DFT results

We ran r²SCAN on CuGePSe in R3m (biaxially strained by +0.75% in the (10-10) plane) and found that its lattice constant c is 19.20 Å, its ρ is 4.987 g/cc, its mean nearest-neighbour (NN) spacing is 2.286 Å, its distance from germanium to the closest atom in its first coordination shell is 2.367 Å, its longest Ge–X distance (X = first-shell neighbor) is 2.427 Å and its out-of-plane strain ε⊥ for the (10-10) orientation is -0.725 %. When V_Au^0 (next to 6 Ag and 6 Au) in GaAg6Au5 in C2/m (36-atom simulation cell, with respect to the elemental phases) is calculated with SOGGA (remark: doubtful: it includes the strain energy of another functional's geometry), the ΔEf is 1.3 eV.